MgCd2HgSe4 [Amm2] by DFT (PBEsol) => volume of the conventional unit cell 444.8 Å³, number of formula units Z 2
IrNi2Ge4 [R-3m] by DFT (PBEsol) => volume of the conventional unit cell (hexagonal axes) 314.8 Å³, number of atoms in the cell 21
Nb4Mo3Ni2 [P-3m1] by HISS => volume of the conventional unit cell (9 atoms) 139.3 Å³
Zn5STe4 [I-4m2] by MS1 => volume of the conventional unit cell (20 atoms) 531.8 Å³
Hf2SeTe3 [P3m1] by optB88-vdW => volume of the conventional unit cell (6 atoms) 181.5 Å³
Sr23CuW7ReO48 [P-1] by r2SCANh => volume of the conventional unit cell (Z = 1) 1159 Å³
CuO (copper monoxide) [P4/nmm] by r2SCAN+rVV10 => volume of the conventional unit cell 45.50 Å³, number of formula units Z 2
TiIrCuIn [F-43m] by DFT (PBEsol) => volume of the conventional unit cell 244.2 Å³, number of atoms in the cell 16, volume per atom 15.26 Å³
MgBe3O4 [Cm] by DFT (PBEsol) => volume of the conventional unit cell 129.6 Å³, number of atoms in the cell 16, volume per atom 8.102 Å³
CaTa3S6 [P6_3/mcm] by r2SCAN meta-GGA => volume of the conventional unit cell 415.4 Å³, number of atoms in the cell 20, volume per atom 20.77 Å³
wurtzite beryllium monoxide [P6_3mc] by r2SCAN meta-GGA => volume of the conventional unit cell (Z = 2) 27.51 Å³, volume per atom 6.878 Å³
InAlO3 [R-3c] by r2SCAN meta-GGA => volume of the conventional unit cell (hexagonal axes) 297.5 Å³, number of formula units Z 6, volume per atom 9.917 Å³
C9H10BrNO4S [P-1] by r2SCAN+rVV10 => volume of the conventional unit cell (Z = 2) 542.9 Å³
CuAu-ordered Ga2SbAs by SevenNet-0 (machine-learned potential) => volume of the conventional unit cell 107.0 Å³, number of formula units Z 1
Cs2LiRhF6 [P-3m1] by DFT (PBEsol) => volume of the conventional unit cell (Z = 1) 170.0 Å³, volume per atom 17.00 Å³
L10 NiCu [P4/mmm] by MACE-MPA-0 (machine-learned potential) => volume of the conventional unit cell (2 atoms) 22.93 Å³
Ca2BiAs [P4/mmm] by r2SCAN+rVV10 => volume of the conventional unit cell (4 atoms) 106.5 Å³
Ru3Ni2Cu [P4mm] by PET-OMAD-S (machine-learned potential) => volume of the conventional unit cell (6 atoms) 73.07 Å³
CsGeSbCl6 [P312] by r2SCAN meta-GGA => volume of the conventional unit cell (9 atoms) 324.5 Å³
TiMo2Cu [P4mm] by r2SCAN meta-GGA => volume of the conventional unit cell 59.37 Å³, number of atoms in the cell 4
Ba2GdNpO6 [Fm-3m] by r2SCAN+U => volume of the conventional unit cell (40 atoms) 677.6 Å³
hydrogen bromide phase III by r2SCAN+D3(BJ) (remark: doubtful) => volume of the conventional unit cell 175.7 Å³, number of atoms in the cell 8, volume per atom 21.96 Å³
Mg6Te5Se [P31m] by DFT (PBE) => volume of the conventional unit cell (12 atoms) 396.9 Å³
Ta2RuCoSi2 [R-3m] by DFT (PBEsol) => volume of the conventional unit cell (hexagonal axes) 287.0 Å³, number of formula units Z 3, volume per atom 15.95 Å³